At the PBEsol, with HSE06's band energies level, CdBeS2 in Pna21 shows an acoustic-phonon share of the inverse hole mobility 1/μh (nearest 5%) of 10 %, a momentum relaxation time τm for holes of 21 fs, a hole mobility μh along the most favorable axis, calculated with full matrix elements of 56 cm² V⁻¹ s⁻¹, a magnitude of the Seebeck coefficient at a hole concentration of 10¹⁸ cm⁻³ in that model of 480 μV/K, a hole density-of-states effective mass (HSE06 bands) of 1.10 m₀ and a hole weighted mobility μw (mobility × DOS mass^(3/2)) of 41 cm² V⁻¹ s⁻¹.